Simulation summary

compound; space group; case; method; remark; result
MgP2; P43212; (101) surface, ending in MgP over P; r2SCAN; -; workfunction 4.80 eV
HfPdIn5; P4/mmm; -; r2SCAN; -; "principal component of the electric field gradient at the hafnium site -7.02 ×10²¹ V/m²; EFG asymmetry (Hf) 0.00; size of the Hf NMR quadrupolar coupling CQ 572 MHz; position of the highest-frequency peak in the hafnium NQR spectrum 123 MHz"
TaFeSb; P6_3mc, #186; -; SevenNet-0 (machine-learned potential); -; frequency of the lowest Γ-point optical mode (negative values denote imaginary frequencies) 61.28 cm^-1
TlSbO3; P-31c, #163; -; r²SCAN+rVV10; -; formation energy from the elements -1.43 eV atom⁻¹
LaPd2Sb; Fm-3m, #225; -; PBEsol; -; B0 110 GPa
BaAu5In2; Pnma, #62; -; r2SCAN; -; "principal component of the electric field gradient at the barium site 3.35 ×10²¹ V/m²; EFG asymmetry (Ba) 0.79; size of the Ba NMR quadrupolar coupling CQ 19.1 MHz; position of the highest-frequency peak in the barium NQR spectrum 10.5 MHz"
glassy InGaZnO4; -; point defect Re_Ga, arithmetic mean over sites; HSE06; "this method missed its lab check; a learned potential made the glass; only 2 of 6 sites gave a value"; "vertical charge transition level above the VBM, charge -1 to 0 1.87 eV; Ec − E_vert(-1→0) 0.82 eV"
InSb2Se; R3m; -; r²SCAN+rVV10; -; theoretical monolayer band gap 0.00 eV